Computed values

When orthorhombic Zr$_{3}$Ti$_{3}$Mn$_{2}$CoPd$_{3}$ (Cmm2) is calculated with r2SCAN meta-GGA, the formation energy is -0.4 eV/atom.
We ran r2SCAN with HSE06 band edges on Mo$_{V}$ in orthorhombic LiVO$_{2}$(TeO$_{3}$) (P2$_{1}$2$_{1}$2$_{1}$) (remark: further charges may be stable) and found that its donor level (+/0) above E$_{v}$ is 2.50 eV and its donor ionization energy (+/0) is 1.52 eV.